DFT results

formula & symmetry & system & functional & remark & result \\
\hline
As2 Cd3 O8 & P21/c, no. 14 & chlorine atom occupying an oxygen lattice site (Cl_O), 4e site (0.12, 0.56, 0.11) & r2SCAN with HSE06 band edges & - & zero phonon line (hole capture at charge -1) 2.73 eV; relaxation energy (hole capture at charge -1) 1.20 eV; mean phonon energy (hole capture at charge -1) 43 meV; classical barrier to nonradiative capture (hole capture at charge -1) 0.49 eV; emission peak if radiative (hole capture at charge -1) 1.53 eV; emission width at 300 K (hole capture at charge -1) 0.65 eV \\
Ba1 C2 Ca2 F2 O6 & Cmcm, no. 63 & missing barium atom (v_Ba) & r2SCAN with HSE06 band edges & further charges may be stable & zero phonon line (electron capture at charge -1) 4.56 eV; relaxation energy (electron capture at charge -1) 1.37 eV; mean phonon energy (electron capture at charge -1) 77 meV; lower bound on the Huang Rhys factor (electron capture at charge -1) 17.8; classical barrier to nonradiative capture (electron capture at charge -1) 1.85 eV; emission peak if radiative (electron capture at charge -1) 3.19 eV \\
Bi2 O6 W1 & Pca21, no. 29 & chromium atom occupying a tungsten lattice site (Cr_W) & r2SCAN with HSE06 band edges & - & zero phonon line (hole capture at charge -1) 1.90 eV; relaxation energy (hole capture at charge -1) 0.96 eV; mean phonon energy (hole capture at charge -1) 65 meV; lower bound on the Huang Rhys factor (hole capture at charge -1) 14.7; classical barrier to nonradiative capture (hole capture at charge -1) 0.23 eV; emission peak if radiative (hole capture at charge -1) 0.93 eV \\
Be3 O4 Sr1 & P-62c, no. 190 & missing oxygen atom (v_O), Wyckoff position 2d (2/3, 1/3, 0.25) & r2SCAN with HSE06 band edges & further charges may be stable & zero phonon line (hole capture at charge +1) 3.33 eV; relaxation energy (hole capture at charge +1) 1.44 eV; mean phonon energy (hole capture at charge +1) 82 meV; lower bound on the Huang Rhys factor (hole capture at charge +1) 17.5; classical barrier to nonradiative capture (hole capture at charge +1) 0.62 eV; emission peak if radiative (hole capture at charge +1) 1.88 eV \\
chalcopyrite BeSiN2 & - & vanadium atom occupying a beryllium lattice site & r2SCAN with HSE06 band edges & - & zero phonon line (electron capture at charge +2) 3.10 eV; relaxation energy (electron capture at charge +2) 0.71 eV; mean phonon energy (electron capture at charge +2) 101 meV; lower bound on the Huang Rhys factor (electron capture at charge +2) 7.1; classical barrier to nonradiative capture (electron capture at charge +2) 2.01 eV; emission peak if radiative (electron capture at charge +2) 2.39 eV \\
Ba5V3O12F & P63/m & O on F's site & r2SCAN with HSE06 band edges & - & zero phonon line (electron capture at charge 0) 3.08 eV; relaxation energy (electron capture at charge 0) 1.14 eV; mean phonon energy (electron capture at charge 0) 32 meV; lower bound on the Huang Rhys factor (electron capture at charge 0) 36.0; emission peak if radiative (electron capture at charge 0) 1.93 eV \\
Dy1 I3 O9 & P21/c, no. 14 & calcium atom occupying a dysprosium lattice site (Ca_Dy) & r2SCAN with HSE06 band edges & - & zero phonon line (electron capture at charge 0) 3.65 eV; relaxation energy (electron capture at charge 0) 1.56 eV; mean phonon energy (electron capture at charge 0) 46 meV; lower bound on the Huang Rhys factor (electron capture at charge 0) 34.0; classical barrier to nonradiative capture (electron capture at charge 0) 0.70 eV; emission peak if radiative (electron capture at charge 0) 2.09 eV \\
Cu2 Ga1 O4 Sc1 & P-3m1, no. 164 & missing oxygen atom (v_O), Wyckoff position 2d (1/3, 2/3, 0.42) & r2SCAN with HSE06 band edges & further charges may be stable & zero phonon line (electron capture at charge +1) 1.76 eV; relaxation energy (electron capture at charge +1) 0.56 eV; mean phonon energy (electron capture at charge +1) 35 meV; lower bound on the Huang Rhys factor (electron capture at charge +1) 16.0; classical barrier to nonradiative capture (electron capture at charge +1) 0.64 eV; emission peak if radiative (electron capture at charge +1) 1.20 eV \\
Ca2 S5 Sb2 & P21/c, no. 14 & antimony-on-calcium antisite (Sb_Ca), 4e site (0.11, 0.22, 0.31) & r2SCAN+rVV10 with HSE06 band edges & - & zero phonon line (hole capture at charge 0) 1.58 eV; relaxation energy (hole capture at charge 0) 0.54 eV; mean phonon energy (hole capture at charge 0) 19 meV; lower bound on the Huang Rhys factor (hole capture at charge 0) 29.0; classical barrier to nonradiative capture (hole capture at charge 0) 0.50 eV; emission peak if radiative (hole capture at charge 0) 1.04 eV \\
C1 N2 O1 Sn2 & Pccn, no. 56 & interstitial hydrogen atom (H_i) & r2SCAN with HSE06 band edges & - & zero phonon line (electron capture at charge 0) 1.42 eV; relaxation energy (electron capture at charge 0) 0.76 eV; mean phonon energy (electron capture at charge 0) 56 meV; lower bound on the Huang Rhys factor (electron capture at charge 0) 13.5; classical barrier to nonradiative capture (electron capture at charge 0) 0.15 eV; emission peak if radiative (electron capture at charge 0) 0.66 eV \\
B6 F2 O11 Sr3 & P21, no. 4 & missing oxygen atom (v_O), site at 0.31 0.02 0.69, multiplicity 2, Wyckoff letter a & r2SCAN with HSE06 band edges & further charges may be stable & zero phonon line (hole capture at charge +1) 3.93 eV; relaxation energy (hole capture at charge +1) 2.49 eV; mean phonon energy (hole capture at charge +1) 94 meV; lower bound on the Huang Rhys factor (hole capture at charge +1) 26.5; classical barrier to nonradiative capture (hole capture at charge +1) 0.21 eV; emission peak if radiative (hole capture at charge +1) 1.44 eV \\
F6 Sn1 Zn1 & R-3, no. 148 & zinc-on-tin antisite (Zn_Sn) & r2SCAN with HSE06 band edges & further charges may be stable & zero phonon line (electron capture at charge -1) 1.92 eV; relaxation energy (electron capture at charge -1) 1.33 eV; mean phonon energy (electron capture at charge -1) 66 meV; lower bound on the Huang Rhys factor (electron capture at charge -1) 19.9; classical barrier to nonradiative capture (electron capture at charge -1) 0.07 eV \\